Computed values

| Compound | Space group | Theory | Result |
|---|---|---|---|
| hexagonal CaGdPd4In2 | P-6m2 | r2SCAN | unit cell volume 164.7 Å³; number of atoms in the cell 8; volume per atom 20.59 Å³ |
| hexagonal ordered Mo0.5W0.5Rh3 | P-6m2 | TM | unit cell volume (8 atoms) 112.3 Å³; volume per atom 14.04 Å³ |
| orthorhombic Zn5GaAl2 | Pbam | r2SCAN | unit cell volume (16 atoms) 242.7 Å³ |
| CsIrPtSi2 | I-4m2 | r2SCAN | unit cell volume 244.3 Å³; number of formula units Z 2 |
| HfZr2Pd4Ge2Si2 | Immm | SOGGA | unit cell volume 352.2 Å³; number of formula units Z 2 |
| tetragonal Ca2BiTaO6 | P4/mmm | PBE | unit cell volume 152.5 Å³; number of formula units Z 1; volume per atom 15.25 Å³ |
| tetragonal ZrNiSi | I4/mmm | MACE-MPA-0 (machine-learned potential) | unit cell volume (Z = 4) 182.5 Å³ |
| tetragonal RbCsZnO2 | I4mm | HSE06 | unit cell volume (10 atoms) 256.3 Å³ |
| monoclinic TaTiSi4 | Cm | PBEsol | unit cell volume (12 atoms) 184.8 Å³; volume per atom 15.40 Å³ |
| alpha-cristobalite SiO2 | P41212 | rigid-ion Morse (force field) | unit cell volume 159.4 Å³; number of formula units Z 4 |
| cubic MnCo2Al | Fm-3m | vdW-DF2 | unit cell volume 194.0 Å³; number of atoms in the cell 16 |
| InGa3Al4N2P6 | Cm | PBEsol | unit cell volume 597.3 Å³; number of formula units Z 2 |
| tetragonal PtAlSi | P4/nmm | PBEsol | unit cell volume (6 atoms) 97.69 Å³ |
| tetragonal MgPd5Te | P4/mmm | PBEsol | unit cell volume (Z = 1) 116.0 Å³ |
| orthorhombic Cr3B4 | Immm | HSE06 | unit cell volume 107.9 Å³; number of atoms in the cell 14 |
| rhombohedral LuC3O6H3 | R3m | LDA | unit cell volume (hexagonal axes) 337.7 Å³; number of atoms in the cell 39 |
| Th2Al2C3 | Pnnm | PET-MAD-S 1.6 (machine-learned potential) | unit cell volume 217.5 Å³; number of formula units Z 2; volume per atom 15.54 Å³ |
| monoclinic TiV3O9 | C2/m | r²SCAN+U | unit cell volume 619.8 Å³; number of formula units Z 4; volume per atom 11.92 Å³ |
| tetragonal ordered Fe2Sb0.25As0.75 | I4mm | HSE06 | unit cell volume (24 atoms) 364.7 Å³ |
| Hf2NiSi | Amm2 | r2SCAN | unit cell volume 134.2 Å³; number of atoms in the cell 8 |
| orthorhombic Mg3MoN3 | Cmcm | r2SCAN | unit cell volume (Z = 4) 323.9 Å³ |
| monoclinic Cu5Zn | C2/m | r2SCAN | unit cell volume 141.0 Å³; number of formula units Z 2 |
| tetragonal K2YNi4Ge4 | I4/mmm | r²SCAN+rVV10 | unit cell volume 477.0 Å³; number of formula units Z 2 |
| monoclinic ScAlPAs | Cm | LDA | unit cell volume 374.4 Å³; number of atoms in the cell 16 |